LaNiRuP2 in I-4m2 was studied in r2SCAN meta-GGA, where its Ni–P nearest-neighbor distance equals 2.29 Å, its Ru–P nearest-neighbor distance equals 2.29 Å and its La–P nearest-neighbor distance equals 3.18 Å.